1. CsCdNpSe₃ (Cmcm, orthorhombic): r²SCAN+rVV10 centre of gravity of the occupied Np 5f states with respect to the top of the valence band -0.70 eV, 4p-projected electron count per Se site in the occupied bands 4.8, centre of gravity of the occupied Se 4p states with respect to the top of the valence band -2.95 eV
2. (C₄H₄N₂)(C₆H₂O₄Cl₂) (P-1, triclinic): r²SCAN+rVV10 energy above the convex hull 336 meV atom⁻¹, cohesive energy per atom 5.06 eV atom⁻¹, calculated density 1.77 g/cm^3
3. Mn₃RuSi₄ (R3, rhombohedral), double counting: fixed, bands: r2scan, kelvin: 600: r²SCAN+DMFT at 600 K with a fixed double counting magnetic-ion PDOS normalized to the total DOS at the poorer DMFT gap edge (0 when the gap is absent or determined by a wide band) 0.00 %
4. V3Al (Cmcm): HSE06 theoretical bandgap energy 0.00 eV; vs observed: V3Al (phase not stated): band gap 0 eV (a metal, no gap)
5. MnPdTe₄ (P2/m, monoclinic): r²SCAN+rVV10 cell volume per atom 25.5 Å3/atom
6. CsCaZnF₆ (C2/m, monoclinic): r²SCAN ΔH_f -2.96 eV atom⁻¹
7. Sc6Pd5Cu (Immm): r²SCAN intensity reflection coefficient at 450 nm 23 %, intensity reflection coefficient at 550 nm 40 %, intensity reflection coefficient at 633 nm 59 %, intensity reflection coefficient at 650 nm 61 %
8. BaNiP₂ (Pmma, orthorhombic): r²SCAN magnetization M 0.00 μB/atom